Computed values

Within r2SCAN, RuIn4 intermetallic [Im-3m] is found to have an unscreened Drude plasma energy of 4.58 eV, a first (lowest) plasmon energy of 1.27 eV, an energy width of the transparent range above the plasmon of 0.00 eV, a percentage of solar radiation absorbed by an opaque slab of 47 %, a T_lum (film thickness 10 nm) of 15 % and an average interband dielectric loss factor ε″ over the 800–2500 nm band of 8.9. Within r²SCAN+U, nickel cobalt oxide (NiCo3O8) [Cmc2_1] is found to have an energy offset ΔE to the next same-spin valence band of 0.04 eV.